compound, symmetry, case, method, remark, result
TaB2(10-11) [P6/mmm]/SrCl2(111) [Fm-3m] contact, -, -, r²SCAN+rVV10 with HSE06 band edges, this method failed a lab check: a barrier's change between two metals on one substrate, n-type Schottky barrier height 2.57 eV; p-type Schottky barrier height 4.08 eV
Br1 H1 Te1 U1, "R3m, no. 160", -, r²SCAN+rVV10, -, energy cost of exfoliation per unit area (ΔE_exf) 18.1 meV/Å²; exfoliation energy per atom 60 meV/atom; vacuum level difference between the two sides of the monolayer 0.91 eV; M_tot (monolayer) 2 μB per formula unit
Pd3Pt2Zn2, C2/m, -, DFT (r2SCAN), -, occupation n_4d per Pd atom 9.4; normalized first moment of the occupied Pd 4d projected density of states about EF -2.61 eV; occupation n_5d per Pt atom 9.2; normalized first moment of the occupied Pt 5d projected density of states about EF -2.93 eV; occupation n_3d per Zn atom 10; normalized first moment of the occupied Zn 3d projected density of states about EF -7.17 eV
B2 O16 Pd1 S4, "P-1, no. 2", -, r²SCAN and r²SCAN+rVV10, -, ε(0) 4.6
cherepanovite (rhodium monoarsenide), -, -, DFT (r2SCAN), -, s11(0 K) 6.20 1/TPa; s22(0 K) 6.97 1/TPa; s33(0 K) 6.88 1/TPa; s12(0 K) -2.52 1/TPa; s13(0 K) -2.08 1/TPa; s23(0 K) -2.43 1/TPa
Ca1 Cu1 Ga5, "P4/mmm, no. 123", -, DFT (r2SCAN), -, Drude plasma energy ħΩ_p 6.75 eV; Fermi velocity vF (rms) 9.52 ×10⁵ m/s; interconnect figure of merit ρλ 11.0 ×10⁻¹⁶ Ω m²; smallest principal plasma frequency 5.63 eV; ħω_p (max) 7.24 eV; ρ × λ (best axis) 9.77 ×10⁻¹⁶ Ω m²
Fr3KHg2F9, P-3m1, -, DFT (r2SCAN), -, magnetic Curie temperature 105 K; mean-field transition temperature TMF 290 K; Weiss temperature 259 K
Li2O (dilithium oxide), "Fm-3m, no. 225", uniaxial strain ∥ [111]: +4.5%, DFT-PBEsol, -, electron band mass 0.51 m₀
C2H12FFeN6O8S2, C2/c, -, r²SCAN+rVV10, -, electron effective mass me* along the c direction 21 m₀
Ge1 S2 Se4 Sn2, "P3m1, no. 156", -, r²SCAN+rVV10, -, lowest zone-centre optic mode frequency (negative when imaginary) 19.46 1/cm
Ag1 Al1 O8 S2, "C2/m, no. 12", -, DFT (r2SCAN), -, occupation n_2p per O atom 4.9; occupied O 2p band centre relative to the VBM -4.22 eV
O6 Pt2 Sr1, "P-31m, no. 162", -, DFT (LDA), -, mean density of states in a window of roughly ±0.2 eV centred on EF 1.070 states/eV per atom
Cu2 Fe1 S4 Si1, "I-42m, no. 121", -, DFT (r2SCAN), -, volume per atom 17.8 Å³ per atom
BaCN2, R-3m, -, r²SCAN shifted to the HSE06 gap, -, "ordinary index no at 589 nm (E ⊥ c) 1.65; n (E ∥ c, λ = 589 nm) 2.13"
Al1 O6 Ta1 Zr1, "P42nm, no. 102", -, DFT (r2SCAN), -, crystal density 6.57 g/cm^3; decomposition energy ΔEd (compound minus competing phases) 61 meV/atom; cohesive energy per atom 7.12 eV per atom
Ni1 O6 Te1 Ti1, "P-31c, no. 163", -, the RPA on the spins' coupling (on r²SCAN+U's orbitals), -, FM stabilisation energy in the random-phase approximation (RPA) -3 meV per magnetic atom